Calculations on IrMg2O6Tc (Pc, No. 7) (double counting: following, bands: r2scan, kelvin: 600) with r2SCAN+DMFT at 600 K (remark: with mostly assumed scattering) yield a DMFT-calculated S²/ρ in the PM phase at 600 K of 2.2 μW/(cm K²) and a κel (DMFT, PM phase, T = 600 K) of 4.1 W/mK.